Calculated properties

Within r²SCAN, orthorhombic V3W2Mo3 (Immm) is found to have a ρλ product along the least favorable axis of 12.8 ×10⁻¹⁶ Ω m². monoclinic NbBi2 (C2/m) was studied in r²SCAN+rVV10, where its ρλ product along the least favorable axis equals 91.9 ×10⁻¹⁶ Ω m². Mg6PtAu2 (Immm) was studied in r²SCAN, where its ρλ product along the least favorable axis equals 12.3 ×10⁻¹⁶ Ω m². monoclinic Pd8Sn2Se (C2/m) was studied in r²SCAN, where its ρλ product along the least favorable axis equals 36.1 ×10⁻¹⁶ Ω m². BaRhSn (P21/c) was studied in r²SCAN, where its ρλ product along the least favorable axis equals 61.2 ×10⁻¹⁶ Ω m². tetragonal NbIr2Pt (P4/mmm) was studied in r²SCAN, where its ρλ product along the least favorable axis equals 11.3 ×10⁻¹⁶ Ω m². Within r²SCAN, tetragonal Pd2Ag2Al (I4/mmm) is found to have a ρλ product along the least favorable axis of 13.9 ×10⁻¹⁶ Ω m². Within r²SCAN, tetragonal EuFe2P2 (I4/mmm) is found to have a ρλ product along the least favorable axis of 169 ×10⁻¹⁶ Ω m². Ta3AlC2 MAX phase was studied in r²SCAN, where its ρλ product along the least favorable axis equals 93.8 ×10⁻¹⁶ Ω m². Within r²SCAN, hexagonal Zr2CBi (P63/mmc) is found to have a ρλ product along the least favorable axis of 34.7 ×10⁻¹⁶ Ω m². rhombohedral Ca2Au15Bi2 (R-3m) was studied in r²SCAN, where its ρλ product along the least favorable axis equals 26.1 ×10⁻¹⁶ Ω m². rhombohedral Sc6VO12 (R-3) was studied in r²SCAN, where its ρλ product along the least favorable axis equals 55.6 ×10⁻¹⁶ Ω m² and its current spin polarisation P equals -96 %. Ni2Pd6Au (C2/m) was studied in r²SCAN, where its ρλ product along the least favorable axis equals 15.7 ×10⁻¹⁶ Ω m² and its current spin polarisation P equals 55 %. tetragonal LaSc5Al4 (P4/mmm) was studied in r²SCAN, where its ρλ product along the least favorable axis equals 35.1 ×10⁻¹⁶ Ω m². Within r²SCAN, rhombohedral PdTe (R3m) is found to have a ρλ product along the least favorable axis of 35.7 ×10⁻¹⁶ Ω m². monoclinic SrAu2Bi3 (C2/m) was studied in r²SCAN+rVV10, where its ρλ product along the least favorable axis equals 28.3 ×10⁻¹⁶ Ω m².